Compound  Symmetry  Case  Method  Result
Mg2O4Pd  Cmmm, No. 65  (010) surface plane, outermost layer a half-occupied layer of PdO2, subsurface O, from the bulk band edges  DFT-HSE06  valence band maximum below the vacuum level 7.7 eV
GeNi6Zn  P-6m2, No. 187  -  DFT-r2SCAN  Vzz(Zn) -0.40 ×10²¹ V/m²; (Vxx − Vyy)/Vzz at the Zn site 0.34; size of the Zn NMR quadrupolar coupling CQ 1.19 MHz; highest pure quadrupole resonance frequency of zinc 0.351 MHz; Vzz(Ge) -1.65 ×10²¹ V/m²; (Vxx − Vyy)/Vzz at the Ge site 0.42